Within SevenNet-l3i5 (machine-learned potential), cubic HfRu3B in Pm-3m, no. 221 is found to have a volume of 14 Å³/atom.